According to DFT-PBE, HfSiS4 in I41/amd has a directional harmonic mean hole mass ⟨1/m<sub>h</sub>*⟩⁻¹ of 0.962 m₀.
At the DFT-PBE level, AlN<sub>4</sub>Sc<sub>2</sub>Y in P2/m, no. 10 shows a directional harmonic mean hole mass ⟨1/m<sub>h</sub>*⟩⁻¹ of 0.334 m₀, an arithmetic mean of the Voigt and Reuss shear moduli of 125.8 GPa, a Hill-averaged Young's modulus of 308.1 GPa, a highest zone-center phonon frequency of the computed cell of 671.3 cm-1, a Poisson's ratio (Voigt–Reuss–Hill average) of 0.225 and a longitudinal sound speed in the polycrystalline material of 8.746 km s⁻¹.
At the DFT-PBE level, PbAs2S4 in Pnma (-0.75% uniaxial strain along [001]) shows a directional harmonic mean hole mass ⟨1/m<sub>h</sub>*⟩⁻¹ of 0.843 m₀, an energy difference ΔE with respect to the unstrained lattice of 0.152 meV atom⁻¹ and a stress along the uniaxial loading direction (positive for tension) of -0.236 GPa.
At the revPBE level, C in Fd-3m (-2% biaxial strain in the (001) plane) shows a directional harmonic mean hole mass ⟨1/m<sub>h</sub>*⟩⁻¹ of 0.332 m₀. When C (diamond, Fd-3m) is measured, the hole mass is 1.1 m_e (single crystal, effective mass from Hall data, natural p-type, Hall measurements).
At the r²SCAN+D3(BJ) level, BGeLiS<sub>4</sub> in I-4, no. 82 shows a directional harmonic mean hole mass ⟨1/m<sub>h</sub>*⟩⁻¹ of 0.662 m₀.
According to optB86b-vdW, ordered ZnS<sub>0.5</sub>Te<sub>0.5</sub> in P-4m2, no. 115 (+3.6% biaxial strain in the (001) plane) has a directional harmonic mean hole mass ⟨1/m<sub>h</sub>*⟩⁻¹ of 0.245 m₀.
According to optB86b-vdW, cristobalite-type boron orthophosphate in I-4, no. 82 (remark: doubtful) has a directional harmonic mean hole mass ⟨1/m<sub>h</sub>*⟩⁻¹ of 3.704 m₀.
According to DFT-r2SCAN, lithium zirconium nitride in P-3m1, no. 164 (+1.6% biaxial strain in the (0001) plane, other dimensions held) has a directional harmonic mean hole mass ⟨1/m<sub>h</sub>*⟩⁻¹ of 0.515 m₀, an energy difference ΔE with respect to the unstrained lattice of 6.732 meV atom⁻¹ and an average in-plane normal stress (+ tensile, − compressive) of 6.944 GPa.
According to DFT-PBE, ringwoodite (dimagnesium silicate) (-3% biaxial strain in the (001) plane) (remark: doubtful) has a directional harmonic mean hole mass ⟨1/m<sub>h</sub>*⟩⁻¹ of 4.180 m₀.
According to DFT (LDA), InGaAl2P4 in Pm (2 + 2 superlattice) has a directional harmonic mean hole mass ⟨1/m<sub>h</sub>*⟩⁻¹ of 0.341 m₀.
At the mBJ level, zinc monoselenide shows a directional harmonic mean hole mass ⟨1/m<sub>h</sub>*⟩⁻¹ of 0.399 m₀. Measurements on it find a hole mass of 0.6 m_e (zincblende).
At the DFT-PBEsol level, ordered Ge<sub>0.5</sub>Si<sub>0.5</sub>O<sub>2</sub> in I-4, no. 82 (remark: doubtful) shows a directional harmonic mean hole mass ⟨1/m<sub>h</sub>*⟩⁻¹ of 5.117 m₀.
At the SCAN level, CaO<sub>6</sub>SrZr<sub>2</sub> in Cmmm, no. 65 shows a directional harmonic mean hole mass ⟨1/m<sub>h</sub>*⟩⁻¹ of 1.293 m₀.
According to AM05+SOC, HfPtSi in F-43m (+2.4% biaxial strain in the (001) plane) has a directional harmonic mean hole mass ⟨1/m<sub>h</sub>*⟩⁻¹ of 0.384 m₀, an energy difference ΔE with respect to the unstrained lattice of 14.86 meV atom⁻¹ and an average in-plane normal stress (+ tensile, − compressive) of 5.434 GPa.
At the DFT-PBEsol level, Li8Te3O in Pm-3m shows a directional harmonic mean hole mass ⟨1/m<sub>h</sub>*⟩⁻¹ of 0.602 m₀ and a highest zone-center phonon frequency of the computed cell of 488.8 cm-1.
According to DFT-PBE, HfO<sub>6</sub>TiZr in P3m1, no. 156 has a directional harmonic mean hole mass ⟨1/m<sub>h</sub>*⟩⁻¹ of 0.723 m₀.
At the DFT-r2SCAN level, lithium metagermanate in Cmc2<sub>1</sub>, no. 36 (+1% biaxial strain in the (010) plane, other dimensions held) (remark: doubtful) shows a directional harmonic mean hole mass ⟨1/m<sub>h</sub>*⟩⁻¹ of 2.943 m₀.
According to PBEsol+D3(BJ), ordered Hg<sub>0.5</sub>Zn<sub>0.5</sub>S in P3m1, no. 156 has a directional harmonic mean hole mass ⟨1/m<sub>h</sub>*⟩⁻¹ of 0.187 m₀.
According to RPBE, Al<sub>2</sub>AsB<sub>2</sub>N<sub>2</sub>P in P3m1, no. 156 (2 + 2 superlattice) has a directional harmonic mean hole mass ⟨1/m<sub>h</sub>*⟩⁻¹ of 0.329 m₀.
According to DFT-PBEsol, wurtzite AlN in P63mc (+3% uniaxial strain along [11-20], other dimensions held) has a directional harmonic mean hole mass ⟨1/m<sub>h</sub>*⟩⁻¹ of 0.633 m₀, an energy difference ΔE with respect to the unstrained lattice of 10.55 meV atom⁻¹ and a stress along the uniaxial loading direction (positive for tension) of 10.62 GPa.
At the TASK level, bromellite (beryllium monoxide) shows a directional harmonic mean hole mass ⟨1/m<sub>h</sub>*⟩⁻¹ of 1.076 m₀.
At the rev-vdW-DF2 level, a nanosheet of germanane (germanium monohydride) in P-3m1, no. 164 (1 layer) shows a directional harmonic mean hole mass ⟨1/m<sub>h</sub>*⟩⁻¹ of 0.092 m₀.
According to RPBE, ordered In<sub>0.5</sub>Al<sub>0.5</sub>N in P3m1, no. 156 has a directional harmonic mean hole mass ⟨1/m<sub>h</sub>*⟩⁻¹ of 0.408 m₀.
According to DFT (LDA), zinc telluride (at 1 GPa) has a directional harmonic mean hole mass ⟨1/m<sub>h</sub>*⟩⁻¹ of 0.188 m₀. When ZnTe (zincblende, F-43m) at ambient pressure is measured, the hole mass is 0.65 m_e.
According to r²SCAN+SOC, lead(II) titanate in Pm-3m, no. 221 (on the lattice of PbHfO3) has a directional harmonic mean hole mass ⟨1/m<sub>h</sub>*⟩⁻¹ of 0.497 m₀.
At the PBE+D3 level, 3C-SiC in F-43m (+3% biaxial strain in the (111) plane) shows a directional harmonic mean hole mass ⟨1/m<sub>h</sub>*⟩⁻¹ of 0.501 m₀, an energy difference ΔE with respect to the unstrained lattice of 30.75 meV atom⁻¹ and an average in-plane normal stress (+ tensile, − compressive) of 15.49 GPa. Measurements on unstrained SiC (3C, F-43m) find a hole mass of 0.45 m_e.
According to DFT-PBE, AlGaInP<sub>3</sub> in P3m1, no. 156 (+0.8% uniaxial strain along [0001]) has a directional harmonic mean hole mass ⟨1/m<sub>h</sub>*⟩⁻¹ of 0.242 m₀.
According to DFT-PBEsol, boron subphosphide in R-3m, no. 166 (+1.2% biaxial strain in the (0001) plane) has a directional harmonic mean hole mass ⟨1/m<sub>h</sub>*⟩⁻¹ of 0.710 m₀, an energy difference ΔE with respect to the unstrained lattice of 3.595 meV atom⁻¹ and an average in-plane normal stress (+ tensile, − compressive) of 6.254 GPa.
According to DFT-PBEsol, Al<sub>2</sub>GaInN<sub>4</sub> in P-42m, no. 111 has a directional harmonic mean hole mass ⟨1/m<sub>h</sub>*⟩⁻¹ of 0.481 m₀, an arithmetic mean of the Voigt and Reuss shear moduli of 92.76 GPa, a Hill-averaged Young's modulus of 237.4 GPa, a C<sub>11</sub> of 254.4 GPa and a C<sub>12</sub> of 143.2 GPa.
At the DFT-PBEsol level, cubic BaZrO3 in Pm-3m (-1.6% uniaxial strain along [110]) (remark: doubtful) shows a directional harmonic mean hole mass ⟨1/m<sub>h</sub>*⟩⁻¹ of 1.160 m₀.
According to DFT (LDA), ordered In<sub>0.25</sub>Al<sub>0.75</sub>P in R3m, no. 160 (on the lattice of InAl3As4) has a directional harmonic mean hole mass ⟨1/m<sub>h</sub>*⟩⁻¹ of 0.278 m₀.
At the DFT (LDA) level, Li2O in Fm-3m (+1% biaxial strain in the (001) plane) shows a directional harmonic mean hole mass ⟨1/m<sub>h</sub>*⟩⁻¹ of 1.320 m₀, an energy difference ΔE with respect to the unstrained lattice of 0.926 meV atom⁻¹ and an average in-plane normal stress (+ tensile, − compressive) of 2.421 GPa.